First-principles data

| crystal | space group | case | functional | remark | result |
|---|---|---|---|---|---|
| gallium monoiodide (GaI) | Cmcm | - | r2SCAN+rVV10 | - | bulk modulus 17 GPa |
| Ba$_{8}$Bi$_{4}$O$_{17}$ | P1 | p-type transport | HSE06+SOC | - | Seebeck coefficient at 900 K (doping 1e+18 per cm³) 574 μV/K; Seebeck coefficient at 900 K (doping 1e+19 per cm³) 375 μV/K; Seebeck coefficient at 900 K (doping 1e+20 per cm³) 178 μV/K; Seebeck coefficient at 900 K (doping 1e+21 per cm³) 12 μV/K |
| Mn$_{2}$FeIn | P4/mmm | - | BEEF-vdW | doubtful: it relaxed to a cell whose proportions differ from the given one's by over 8% | lowest optical phonon at the zone centre (negative if imaginary) 116.2 cm⁻¹ |
| titanyl sulfate (TiO(SO$_{4}$)) | Pnma | vacant O site, Wyckoff site 4a, x = 0, y = 0, z = 0 | r2SCAN with HSE06 band edges | further charges may be stable; The perfect crystal gains by a distortion that a defect or a carrier set off in another calculation, so it is probably unstable at 0 K, and these numbers are for the undistorted form | transition level above valence band (+2/+1) 2.62 eV; transition level below conduction band (+2/+1) 1.09 eV |
| Ag$_{8}$Al | C2/m | - | PBEsol | - | density 9.958 g/cm³; lattice constant c 4.077 Å; β of the conventional cell 115.4 ° |
| Ge$_{2}$ON$_{2}$ | Cc | - | HSE06 | - | calculated least direct gap 4.45 eV; calculated band gap with spin-orbit coupling 4.25 eV |
| Ag$_{2}$InAlSe$_{4}$ | I-4 | (102) slab | r²SCAN | - | surface energy 0.42 J/m2 |
| Sr$_{6}$AsN | C2/m | - | PBEsol | - | formation energy -0.50 eV/atom |
| HfFe4Au | F-43m | - | MACE-MPA-0 (machine-learned potential) | - | longitudinal speed of sound in a polycrystal 4.852 km/s; transverse speed of sound in a polycrystal 2.571 km/s; elastic Debye temperature 355.8 K |
| BaCuUS4 | P21/m | - | r²SCAN | - | largest spin moment within a sphere 1.91 μB |
| Sc$_{4}$NSe$_{3}$ | Cmmm | - | TM | - | density of states within about 0.2 eV of the Fermi level 0.398 states/eV per atom |
| MnGa$_{2}$TeS$_{3}$ | P1 | - | r2SCAN and HSE06 | signs depend on the cell's orientation | piezoelectric stress coefficient (e21) -0.02 C/m²; piezoelectric stress coefficient (e22) -0.06 C/m²; piezoelectric stress coefficient (e23) -0.01 C/m²; piezoelectric stress coefficient (e24) 0.00 C/m²; piezoelectric stress coefficient (e25) 0.04 C/m²; piezoelectric stress coefficient (e26) -0.04 C/m² |